First-principles data

Ba₃₅GdGe₁₆O₄ [Pm, monoclinic] by r²SCAN → cell volume (56 atoms) 2021 Å³, volume per atom 36.09 Å³
Cu₂HfSe₃ (copper hafnium selenide) [P2₁/m, monoclinic] by rVV10 → cell volume (Z = 2) 265.0 Å³